Computed values

| crystal | space group | case | theory | median heat-carrier speed [km s⁻¹] |
|---|---|---|---|---|
| Sr2OsH6 | Fm-3m | temp. 300 K | r2SCAN | 2.2 |